Computed values

Ta2HfSi6 in No. 21; PET-OMAD-S (machine-learned potential); unit-cell volume (Z = 2) 265.8 Å³
HfTi2O6 in No. 5; PBEsol; cell volume V (18 atoms) 375.4 Å³; volume per atom 20.86 Å³
Na2Sr2PbO5 in No. 12; r2SCAN; unit cell volume (Z = 2) 299.4 Å³
RbCuO2 in Cmcm; r2SCAN; volume of the conventional unit cell 310.9 Å³; number of atoms in the cell 16; volume per atom 19.43 Å³
Cu2SnSb in P-6m2; AM05; unit-cell volume 74.37 Å³; number of formula units Z 1; volume per atom 18.59 Å³
Sr4HfZrTi2O12 in No. 139; MACE-MPA-0 (machine-learned potential); conventional cell volume 534.1 Å³; number of formula units Z 2; volume per atom 13.35 Å³
Ga2SeS in No. 156; BEEF-vdW; unit cell volume (8 atoms) 202.7 Å³
Be4Te3Se in No. 215; r2SCAN; unit cell volume (8 atoms) 170.3 Å³
Mo3GaSi5 in No. 62; r2SCAN; unit cell volume (36 atoms) 516.6 Å³
In2Nb4O11 in R-3c; r2SCAN; cell volume V (hexagonal axes, Z = 6) 1289 Å³
CuZnHgBS4 in No. 82; r²SCAN0; unit cell volume 284.4 Å³; number of atoms in the cell 16; volume per atom 17.78 Å³
antimony trifluoride in No. 148; PBE; volume of the unit cell (hexagonal axes) 526.8 Å³; number of atoms in the cell 24
SrMgAu2In2 in No. 164; r²SCAN+SOC; unit-cell volume (Z = 1) 144.6 Å³
vanadyl hydroxide in No. 46; r²SCAN+D4; volume of the unit cell (Z = 4) 199.9 Å³
LaGaIn2O6 in R-3; LDA; unit cell volume (hexagonal axes, Z = 3) 415.5 Å³
La4Au3Zn4Si3 in No. 38; r2SCAN; cell volume V 618.0 Å³; number of atoms in the cell 28
TaZr2TiN4 in No. 123; PET-OMat-S (machine-learned potential); cell volume (Z = 1) 89.69 Å³
Y3CoAl3 in C2/m; r2SCAN; cell volume 621.6 Å³; number of formula units Z 4
boron nitride in No. 187; LDA; conventional cell volume (Z = 2) 34.86 Å³
CuInSiTe3Se in No. 1; LDA; unit cell volume (Z = 1) 192.6 Å³
NiLuZn in No. 189; HSE06; cell volume V 155.3 Å³; number of formula units Z 3
GeSn4 in No. 166; MACE-MPA-0 (machine-learned potential); unit-cell volume (hexagonal axes, 30 atoms) 994.6 Å³; volume per atom 33.15 Å³
ZnWSe4 in No. 30; PBEsol; volume of the unit cell (Z = 2) 250.8 Å³
HgTa2O6 in No. 44; HSE06; unit-cell volume 234.2 Å³; number of atoms in the cell 18
KAu2P2 in I4/mmm; HISS; cell volume V 195.5 Å³; number of atoms in the cell 10; volume per atom 19.55 Å³
CuZn3Te4 in No. 215; HSE06; unit cell volume 223.9 Å³; number of atoms in the cell 8
FrSbS2 in C2/c; r²SCAN+rVV10; volume of the conventional unit cell 593.0 Å³; number of formula units Z 4
NaRh4As12 in Im-3; PBEsol; cell volume (Z = 2) 615.1 Å³
Sc6Rh5Sn in No. 71; r2SCAN; unit cell volume (24 atoms) 420.5 Å³
CoNiAl2 in P4/mmm; PBE; cell volume V (4 atoms) 47.80 Å³
In5Al3N4Sb4 in No. 160; PBEsol; unit cell volume (hexagonal axes, 48 atoms) 978.8 Å³
P2WO6 in No. 12; PBEsol; unit cell volume 506.6 Å³; number of atoms in the cell 36